Within DFT (r2SCAN), Ca4ZnAl [P4/mmm] is found to have a 3d-projected local density of states at the Fermi level per eV per calcium atom of 0.64, a 3d-projected local density of states at the Fermi level per eV per zinc atom of 0.008 and a 3p-projected local density of states at the Fermi level per eV per aluminum atom of 0.58.
IrPd2Ga2 [Cmmm] was studied in DFT (r2SCAN), where its 5d-projected local density of states at the Fermi level per eV per iridium atom equals 0.12, its 4d-projected local density of states at the Fermi level per eV per palladium atom equals 0.13, its 4s-projected local density of states at the Fermi level per eV per gallium atom equals 0.025 and its 4p-projected local density of states at the Fermi level per eV per gallium atom equals 0.11.
Within DFT (r2SCAN), Mg2Ag5Al [Pbam] is found to have a 4d-projected local density of states at the Fermi level per eV per silver atom of 0.035 and a 3p-projected local density of states at the Fermi level per eV per aluminum atom of 0.44.
Within DFT (r2SCAN), BaAuAl2Sn [I4mm] is found to have a 5d-projected local density of states at the Fermi level per eV per barium atom of 0.37, a 5d-projected local density of states at the Fermi level per eV per gold atom of 0.066, a 3p-projected local density of states at the Fermi level per eV per aluminum atom of 0.30, a 5s-projected local density of states at the Fermi level per eV per tin atom of 0.015 and a 5p-projected local density of states at the Fermi level per eV per tin atom of 0.28.
Ag2NiNpO6 [R-3] was studied in r²SCAN+U, where its 4d-projected local density of states at the Fermi level per eV per silver atom equals 0.61, its 3d-projected local density of states at the Fermi level per eV per nickel atom equals 0.19, its 6d-projected local density of states at the Fermi level per eV per neptunium atom equals 0.015, its 5f-projected local density of states at the Fermi level per eV per neptunium atom equals 0.23 and its 2p-projected local density of states at the Fermi level per eV per oxygen atom equals 0.45.
Ba2PdAu6Si [R-3m] was studied in DFT (r2SCAN), where its 5d-projected local density of states at the Fermi level per eV per barium atom equals 0.53, its 4d-projected local density of states at the Fermi level per eV per palladium atom equals 0.28, its 5d-projected local density of states at the Fermi level per eV per gold atom equals 0.070 and its 3p-projected local density of states at the Fermi level per eV per silicon atom equals 0.29.
Ca2CoAuN [P4/mmm] was studied in DFT (r2SCAN), where its 3d-projected local density of states at the Fermi level per eV per calcium atom equals 0.39, its 3d-projected local density of states at the Fermi level per eV per cobalt atom equals 0.48, its 5d-projected local density of states at the Fermi level per eV per gold atom equals 0.033 and its 2p-projected local density of states at the Fermi level per eV per nitrogen atom equals 0.089.
Sc4CS [Imma] was studied in DFT (r2SCAN), where its 3d-projected local density of states at the Fermi level per eV per scandium atom equals 0.84, its 2p-projected local density of states at the Fermi level per eV per carbon atom equals 0.071 and its 3p-projected local density of states at the Fermi level per eV per sulfur atom equals 0.027.
Pt5Cu6Ag [Cmmm] was studied in DFT (r2SCAN), where its 5d-projected local density of states at the Fermi level per eV per platinum atom equals 0.58, its 3d-projected local density of states at the Fermi level per eV per copper atom equals 0.26 and its 4d-projected local density of states at the Fermi level per eV per silver atom equals 0.092.
Hf2Ni5Cu2 [C2/m] was studied in DFT (r2SCAN), where its 5d-projected local density of states at the Fermi level per eV per hafnium atom equals 0.60, its 3d-projected local density of states at the Fermi level per eV per nickel atom equals 0.47 and its 3d-projected local density of states at the Fermi level per eV per copper atom equals 0.17.
CaZr2N3 [Immm] was studied in DFT (r2SCAN), where its 3d-projected local density of states at the Fermi level per eV per calcium atom equals 0.67, its 4d-projected local density of states at the Fermi level per eV per zirconium atom equals 0.87 and its 2p-projected local density of states at the Fermi level per eV per nitrogen atom equals 0.066.
Within DFT (r2SCAN), Tb3ReB7 [Cmcm] is found to have a 5d-projected local density of states at the Fermi level per eV per terbium atom of 0.42, a 5d-projected local density of states at the Fermi level per eV per rhenium atom of 1.04 and a 2p-projected local density of states at the Fermi level per eV per boron atom of 0.14.